Calculated properties

Within r2SCANh, Ga1 Ti2 [P63/mmc] is found to have a net magnetic moment of 0.80 μB per formula unit.
As4 Ge2 Mg1 Zn1 [Pc] was studied in r2SCAN+rVV10, where its net moment per formula unit equals 0.00 μB.
F3 Ga1 V1 [Pm-3m] was studied in DFT (PBEsol), where its total spin moment equals 0.00 μB per formula unit.
Within MVS, Fe4 Ni1 Pt1 [Cmmm] (remark: another spin order may be lower) is found to have a net magnetic moment of 12.54 μB per formula unit.
Within r2SCAN+U, Bi1 Mg2 O12 V3 [C2/c] is found to have a net magnetic moment of 0.00 μB per formula unit.
VMoO5 (vanadyl molybdate) [P4/n] was studied in PBE+U (remark: in its own antiferromagnetic order), where its magnetic moment per formula unit equals 0.00 μB.
Cd1 Pd1 [P4/mmm] was studied in DFT (r2SCAN), where its net magnetic moment per formula unit equals 0.00 μB.
Within DFT (PBEsol), La3 Ru7 [Pnma] is found to have a magnetic moment of 0.00 μB/formula unit.
Cu1 S4 Sc1 Tc1 [Imm2] was studied in DFT (r2SCAN), where its magnetic moment equals 0.00 μB/formula unit.
Within DFT (r2SCAN), Cs1 Mn2 O18 P6 [P-1] (remark: other calculations of this phase find no net moment) is found to have a total spin moment of 8.99 μB/formula unit.
Within HISS, SmOF (samarium oxyfluoride) [Pnma] (remark: another spin order may be lower) is found to have a net moment per formula unit of 5.00 μB.
Within r2SCAN+rVV10, Cr2 Ni2 Se5 [I4/mmm] is found to have a net magnetic moment of 4.11 μB per formula unit.
Cu6Ge5O14(CO4) [P1] was studied in r2SCANh, where its total spin moment equals 0.00 μB per formula unit.
Within DFT (r2SCAN), Ta2Re2C2N [P63/mmc] is found to have a total magnetic moment of 0.00 μB per formula unit.
Within r2SCAN+rVV10, I4 O12 Zr1 [P4/n] is found to have a net magnetic moment of 0.00 μB per formula unit.
Pd2 Tl1 [P63/mmc] was studied in DFT (r2SCAN), where its total spin moment equals 0.00 μB/formula unit.
Within DFT (PBE), Ca1 Ir2 O6 [P-31m] is found to have a total spin moment of 0.00 μB/formula unit.
Ag3 Tm1 Zn2 [C2221] was studied in DFT (r2SCAN) (remark: 4f moments left out), where its net moment equals 0.00 μB per formula unit.
Within DFT (PBEsol), Ba2 Ni2 O7 S1 Sr4 [P-1] (remark: another spin order may be lower) is found to have a total spin moment per formula unit of 4.0 μB.
Cr1 Cs2 F2 I4 [I4/mmm] was studied in DFT (PBEsol) (remark: another spin order may be lower), where its total magnetic moment per formula unit equals 2.36 μB.
Within hybrid DFT (HSE06), Ca2 Mo3 O8 [R3m] is found to have a net magnetic moment of 0.00 μB/formula unit.
A-type cerium(III) oxide was studied in vdW-DF-cx, where its total magnetic moment equals 2.0 μB per formula unit.
MgAc2ZrO6 [R-3] was studied in DFT (r2SCAN), where its magnetic moment equals 0.00 μB per formula unit.
Within DFT (r2SCAN), Ca5Ga2As6 [Pbam] is found to have a magnetic moment of 0.00 μB/formula unit.